First-principles data

AuCTaTi (R3m) by r2SCAN -> hyperbolic bandwidth 0.00 eV, mean imaginary dielectric constant ε₂ due to interband transitions at wavelengths of 800 to 2500 nm 55
Ag2AlBaGa (Imm2) by r2SCAN -> hyperbolic bandwidth 0.00 eV, mean imaginary dielectric constant ε₂ due to interband transitions at wavelengths of 800 to 2500 nm 27
Al7Ni5Y (Imm2) by r2SCAN -> hyperbolic bandwidth 0.00 eV, mean imaginary dielectric constant ε₂ due to interband transitions at wavelengths of 800 to 2500 nm 51
BaAu3Al4 (P4/mmm) by r2SCAN -> hyperbolic bandwidth 0.00 eV, mean imaginary dielectric constant ε₂ due to interband transitions at wavelengths of 800 to 2500 nm 32
Rh2PdZn9 (P4/mmm) by r2SCAN -> hyperbolic bandwidth 0.00 eV, mean imaginary dielectric constant ε₂ due to interband transitions at wavelengths of 800 to 2500 nm 40
Cu5PtSc6 (Cmmm) by r2SCAN -> hyperbolic bandwidth 0.00 eV, mean imaginary dielectric constant ε₂ due to interband transitions at wavelengths of 800 to 2500 nm 24
Au2Mg5 (Ibam) by r2SCAN -> hyperbolic bandwidth 0.00 eV, mean imaginary dielectric constant ε₂ due to interband transitions at wavelengths of 800 to 2500 nm 30
GeMgNi2 (P6_3/mmc) by r2SCAN -> hyperbolic bandwidth 0.00 eV, mean imaginary dielectric constant ε₂ due to interband transitions at wavelengths of 800 to 2500 nm 17